formula  symmetry  functional  antiferromagnetic-to-paramagnetic transition temperature [K]  molecular-field ordering temperature [K]  Curie–Weiss temperature [K]  energy width of the spin-wave spectrum [meV]  maximum magnon velocity v_max [km s⁻¹]  minimum magnon velocity v_min [km s⁻¹]
RbRu2(P2O7)2  P-1  r²SCAN  32  57  10  32  6.7  1.1